DFT results

- La3Sc2Ga3O12 (Ia-3d): HSE06 computed band gap 5.02 eV
- GeSb4Te6S (P-3m1, no. 164): HSE06 computed band gap 0.48 eV
- Cu2HgSnTe2Se2 (Fmm2, no. 42): r²SCAN+rVV10 computed band gap 0.00 eV
- InAlGa3BP6 (Cm, no. 8): HSEsol computed band gap 1.35 eV
- Ba12Zn12ZrSnS28 (I4/m, no. 87): HSEsol computed band gap 2.52 eV
- La2HgS4 (C2/m, no. 12): HSE06 computed band gap 3.08 eV
- Ga4GeSb2Te (I-42m, no. 121): WC computed band gap 0.00 eV
- W3Zn2CdMg6 (Fmmm): HSE12 computed band gap 0.00 eV
- K3SbSe4 (I-43m): HSE06 computed band gap 2.39 eV
- Cr5Ta (P6/mmm, no. 191): HSE06 computed band gap 0.00 eV
- CaYIO6 (P-31c): HSE06 computed band gap 4.67 eV
- GaSI (Pca2_1, no. 29): HSE06 computed band gap 3.22 eV
- Ba3Te2O9 (R-3c, no. 167): r2SCAN computed band gap 3.40 eV
- Hg2P3Cl (C2/c): HSE06 computed band gap 1.74 eV
- Na4Cu2NiF10 (P-1, no. 2): HSE06 computed band gap 4.22 eV
- AlIn5Sb6 (P31m): B1WC computed band gap 0.64 eV